DFT results

Compound  Space group  Functional  Volume of the conventional unit cell (Z = 2) [Å³]
CaCoNiSi₂  P4₂/mmc  DFT (PBEsol)  146.9